Within r²SCAN with independent particles and HSE06's gap, at long wavelengths, In1 O8 Sb1 Sn2 (C2/m) (gap: HSE06, wavelength: 589, thickness: 500) is found to have a long-wave refractive index by independent particles of 1.94 and a long-wave birefringence by independent particles of 0.077. Within r²SCAN+rVV10, Br2 Cl2 Ge1 K2 (Pbam) is found to have a density of 2.96 g/cm³, an energy above competing phases of 70 meV/atom and a cohesive energy of 3.15 eV/atom.